First-principles data

According to DFT-r2SCAN, Heusler LuCu2In (Fm-3m) has a unit-cell volume (16 atoms) of 273.6 Å³ and a volume per atom of 17.10 Å³. According to DFT-r2SCAN, ErMo5 (P4/mmm) has a unit-cell volume of 102.4 Å³ and a number of formula units Z of 1. According to optPBE-vdW, C15 YCo2 (remark: doubtful: the cell isn't fully relaxed) has a unit-cell volume of 360.5 Å³ and a number of atoms in the cell of 24. According to SevenNet-0+D3(BJ) (machine-learned potential), zirconium(IV) oxide (ZrO2) (Pca21) has a unit-cell volume (Z = 4) of 138.8 Å³ and a volume per atom of 11.56 Å³. According to DFT-r2SCAN, MgNi2Be3 (P6/mmm) has a unit-cell volume of 64.32 Å³ and a number of formula units Z of 1. At the PBEsol+D3(BJ) level, Rb2Al2As2O (C2/m) shows a unit-cell volume of 314.7 Å³ and a number of formula units Z of 2. At the r²SCAN+rVV10 level, CaAl2Se4 (Cccm) shows a unit-cell volume (Z = 4) of 697.5 Å³. According to DFT-r2SCAN, Mg5Se4Te (I-4m2) has a unit-cell volume of 551.3 Å³, a number of atoms in the cell of 20 and a volume per atom of 27.57 Å³. At the r²SCAN+rVV10 level, Tl2BaSiS4 (P21/c) shows a unit-cell volume (32 atoms) of 868.2 Å³. At the DFT-r2SCAN level, TiW2Ni (P42/mmc) shows a unit-cell volume of 116.6 Å³ and a number of atoms in the cell of 8. According to DFT-PBEsol, Heusler LiPd2Ge (Fm-3m) has a unit-cell volume of 215.7 Å³ and a number of atoms in the cell of 16. At the DFT-r2SCAN level, NbMo (Pm-3m) shows a unit-cell volume of 33.37 Å³ and a number of atoms in the cell of 2. According to DFT-r2SCAN, W4Zn3 (P321) has a unit-cell volume of 1182 Å³ and a number of formula units Z of 11. According to r²SCAN+D4, bismuth monotelluride (BiTe) (P-3m1) has a unit-cell volume (12 atoms) of 423.4 Å³. At the DFT (LDA) level, PbAl2SnO6 (P-3m1) shows a unit-cell volume (Z = 1) of 116.4 Å³. According to DFT-r2SCAN, calcite-type VBO3 (R-3c) has a unit-cell volume (hexagonal axes) of 269.3 Å³ and a number of atoms in the cell of 30. According to DFT-r2SCAN, Co2BeSi (Fm-3m) has a unit-cell volume (Z = 4) of 150.2 Å³ and a volume per atom of 9.390 Å³. At the DFT-r2SCAN level, Fe2CoSi3 (Cmmm) shows a unit-cell volume (Z = 2) of 124.0 Å³. At the DFT-r2SCAN level, β-NaLiSO4 (P31c) shows a unit-cell volume of 491.8 Å³ and a number of formula units Z of 6. According to r²SCAN+U, RbIn2PuI6 (R3) has a unit-cell volume (hexagonal axes) of 1480 Å³ and a number of atoms in the cell of 30. At the DFT-r2SCAN level, BaNiAs (P-6m2) shows a unit-cell volume (3 atoms) of 71.75 Å³. At the DFT-PBE level, lutetium orthoniobate (LuNbO4) (P-4m2) shows a unit-cell volume (6 atoms) of 69.15 Å³. At the BEEF-vdW level, PdPbI6 (R-3m) shows a unit-cell volume (hexagonal axes) of 1077 Å³, a number of atoms in the cell of 24 and a volume per atom of 44.87 Å³. According to DFT-PBEsol, Sr3Cr2O8 (R-3m) has a unit-cell volume (hexagonal axes, 39 atoms) of 530.9 Å³. At the DFT-PBEsol level, V4Mn5 (I4/mmm) shows a unit-cell volume (Z = 2) of 204.2 Å³ and a volume per atom of 11.34 Å³. According to DFT-r2SCAN, Li5AgCu4 (Cmmm) has a unit-cell volume (Z = 2) of 274.6 Å³. At the DFT-PBEsol level, In3GaAlN5 (Cm) shows a unit-cell volume of 234.8 Å³ and a number of atoms in the cell of 20. According to PET-OMat-S (machine-learned potential), RuIr3Sn4 (R3) has a unit-cell volume (hexagonal axes, 24 atoms) of 427.0 Å³ and a volume per atom of 17.79 Å³. According to DFT-r2SCAN, AgHg2GaS4 (I-42m) has a unit-cell volume of 380.3 Å³ and a number of formula units Z of 2. At the DFT-r2SCAN level, In7P2As3Sb2 (R3m) shows a unit-cell volume (hexagonal axes) of 1241 Å³ and a number of atoms in the cell of 42. At the PET-OMat-S (machine-learned potential) level, lutetium hexaboride (LuB6) (Pm-3m) shows a unit-cell volume of 67.67 Å³, a number of atoms in the cell of 7 and a volume per atom of 9.667 Å³. According to PBE+D3(BJ), zinc telluride (ZnTe) (P6422) has a unit-cell volume of 152.4 Å³ and a number of atoms in the cell of 6.